Calculated properties

compound  space group  case  functional  remark  result
MgZnC  P4/nmm  1 + 1 superlattice  DFT (LDA)  doubtful: the cell is unstable against strain in DFT  bulk modulus B 131 GPa
MgIn2VO6  P1  -  r2SCAN+U  -  rms atomic displacement of magnesium per Cartesian direction at 0 K 0.050 Å; rms atomic displacement of indium per Cartesian direction at 0 K 0.033 Å; rms atomic displacement of vanadium per Cartesian direction at 0 K 0.037 Å; rms atomic displacement of oxygen per Cartesian direction at 0 K 0.054 Å
monoclinic MgB12C2  -  -  DFT-r2SCAN  -  bulk modulus B 236 GPa
CaRh2  Fd-3m  -  DFT-r2SCAN  -  D_calc 7.74 g cm⁻³; cohesive energy 4.76 eV per atom; density of states at the Fermi energy 0.84 per eV per atom